DFT results

| Formula | Space group | Case | Theory | Remark | Result |
|---|---|---|---|---|---|
| monoclinic PtSSe | P2_1/m | - | r2SCAN+rVV10 | - | S_vib at 50 K 8.4 J/(mol K); S_vib at 100 K 26.4 J/(mol K); S_vib at 200 K 61.5 J/(mol K); S_vib at 298 K 87.6 J/(mol K); S_vib at 600 K 137.1 J/(mol K); S_vib at 1000 K 174.9 J/(mol K) |
| hexagonal vanadium tungsten boride V3WB8 | P6/mmm | - | PBEsol+DMFT | - | γ_el 14.57 mJ/(mol K²) |
| orthorhombic terbium rhodium antimonide TbRhSb | Pnma | - | r2SCAN | 4f levels left out | hull distance 0.0 meV/atom; density of states at the Fermi level 0.47 per eV per atom; bare Sommerfeld coefficient 3.36 mJ/(mol K²); calculated density 9.99 g/cm³; DFT+SOC formation energy -1.121 eV/atom |
| tetragonal Ti4PtLi intermetallic | P4/mmm | biaxial ε_∥ = -2.4%, (110) plane | PBEsol+DMFT | - | γ_el 9.054 mJ/(mol K²) |
| monoclinic manganese nickel silicide Mn2Ni3Si3 | P2_1/m | - | PET-OMat, harmonic, on a structure that the potential relaxed and DFT didn't | - | ω_upper/ω_lower of the lowest phonon gap (MLIP, 1 if none) 1; MLIP zero-point energy E_ZPE 45.6 meV/atom; vibrational entropy at 298 K from a machine-learning potential 196.0 J/(mol K) |
| orthorhombic vanadium boride VB4 | Immm | - | PBEsol+DMFT | - | γ_el 4.560 mJ/(mol K²) |
| Cs3MnH5 | I4/mcm | - | r2SCAN | - | constant-volume heat capacity at 50 K 78.3 J/(mol K); constant-volume heat capacity at 100 K 102.6 J/(mol K); constant-volume heat capacity at 200 K 136.8 J/(mol K); constant-volume heat capacity at 298 K 160.2 J/(mol K); constant-volume heat capacity at 600 K 196.2 J/(mol K); constant-volume heat capacity at 1000 K 212.4 J/(mol K) |
| rhombohedral V2Co3Zn2 intermetallic | R-3m | - | r2SCAN | - | hull distance 106 meV/atom; crystal binding energy relative to isolated atoms 3.83 eV/atom; density of states at the Fermi level 0.49 per eV per atom; bare Sommerfeld coefficient 7.98 mJ/(mol K²); calculated density 7.76 g/cm³ |